First-principles data

r2SCAN predicts that Ag1 B3 O5 (space group #33) has a unit cell volume (36 atoms) of 363.2 Å³.

PBEsol gives Er1 V2 (space group #191) a unit cell volume (3 atoms) of 51.18 Å³.

GFN1-xTB (tight binding) predicts that O1 Ti1 (space group #221) has a unit cell volume (6 atoms) of 66.24 Å³ and a volume per atom of 11.04 Å³.

HSE06 gives Ca2 Ga3 La1 O14 Si2 Zr1 (space group #5) a unit cell volume (46 atoms) of 587.9 Å³.

PBEsol+SOC gives ScPt5Sb (space group P4/mmm) a unit cell volume (7 atoms) of 118.8 Å³.

r²SCAN+D4 predicts that Se (space group P3121) (remark: doubtful: it relaxed to a cell whose proportions differ from the given one's by over 8%) has a unit cell volume (3 atoms) of 82.19 Å³.

optB88-vdW predicts that Mo1 Se4 W1 (space group #187) has a unit cell volume of 129.1 Å³ and a number of atoms in the cell of 6.

r2SCAN gives WRu2 (space group P-3m1) a unit cell volume of 43.88 Å³ and a number of formula units Z of 1.

r2SCAN gives Hf3 Mn1 N8 Sc3 (space group #166) a unit cell volume (hexagonal axes, Z = 3) of 526.0 Å³ and a volume per atom of 11.69 Å³.

r²SCAN+U predicts that Fr1 Ni1 O9 P3 (space group #155) has a unit cell volume (hexagonal axes, Z = 3) of 685.0 Å³.

PBEsol gives Hg3 Pb2 Te5 (space group #119) a unit cell volume of 783.0 Å³, a number of formula units Z of 2 and a volume per atom of 39.15 Å³.

PET-MAD-S 1.6 (machine-learned potential) gives Cd2 S1 Se1 (space group #156) a unit cell volume of 108.1 Å³, a number of formula units Z of 1 and a volume per atom of 27.02 Å³.

r²SCAN+U gives Ca1 Fe4 O12 Sr3 (space group #123) a unit cell volume of 225.2 Å³, a number of formula units Z of 1 and a volume per atom of 11.26 Å³.

PBEsol gives beta-Si3N4 (space group P63/m) a unit cell volume (14 atoms) of 146.7 Å³ and a volume per atom of 10.48 Å³.

PBE predicts that Au1 Cu1 Sn2 (space group #164) has a unit cell volume of 85.82 Å³ and a number of formula units Z of 1.

r2SCAN gives Au4 Cd5 Cs2 (space group #69) a unit cell volume (Z = 4) of 1291 Å³.